Calculated properties

Sr4Pd3Pt in #25 by r2SCAN → volume of the conventional unit cell 215.2 Å³, number of formula units Z 1, volume per atom 26.90 Å³
Cs2Au2CdBi2 in I4/mmm by r2SCAN → conventional cell volume (28 atoms) 1157 Å³
ReMoO6 in #128 by MACE-MPA-0 (machine-learned potential) (remark: doubtful: the cells may differ in a second way, such as a distortion that only some of them made, so their differences needn't come from the stated change) → unit cell volume (Z = 2) 223.2 Å³
beta-NiMn by PBEsol → cell volume V (Z = 1) 23.67 Å³, volume per atom 11.84 Å³
AgCuInGaTe4 in #82 by HSE06+D3 → volume of the unit cell 465.4 Å³, number of formula units Z 2, volume per atom 29.09 Å³
CaSc2Te3 in #164 by HSE06 → unit cell volume 163.2 Å³, number of atoms in the cell 6
CdZn(SCN)4 in P-1 by r2SCAN → cell volume V (14 atoms) 273.3 Å³, volume per atom 19.52 Å³
Al2TeSe4 in #87 by r2SCAN → cell volume (14 atoms) 377.1 Å³
Cu2MnSiSe4 in I-42m by LC-ωPBE → volume of the unit cell 340.7 Å³, number of atoms in the cell 16
W3Ge2Si4 in #21 by r2SCAN → cell volume V 250.2 Å³, number of atoms in the cell 18
Gd2Pt6Al3 in #167 by PBE+U → unit cell volume (hexagonal axes) 1218 Å³, number of formula units Z 6, volume per atom 18.45 Å³
Au5SiP in P4/mmm by HSE12 → volume of the unit cell (Z = 1) 123.9 Å³
Zn3SeS2 in #9 by SevenNet-0+D3(BJ) (machine-learned potential) → conventional cell volume (Z = 4) 492.3 Å³
Ag5Zn4Al in #123 by r2SCAN → cell volume V 156.1 Å³, number of atoms in the cell 10
ScSbSe2Te in #160 by r²SCAN+rVV10 → cell volume (hexagonal axes) 410.3 Å³, number of formula units Z 3, volume per atom 27.36 Å³
La3Pd2Cu3 in #189 by r2SCAN → unit cell volume 175.5 Å³, number of formula units Z 1